| crystal | symmetry | case | method | lattice thermal conductivity (κl) along [100] [W m-1 K-1] | LTC along the b-axis [W m-1 K-1] | lattice thermal conductivity κl in the c direction [W m-1 K-1] |
|---|---|---|---|---|---|---|
| Fe1 S5 U2 | C2/c | 300 K | r2SCAN | 2.2 | 2.0 | 2.7 |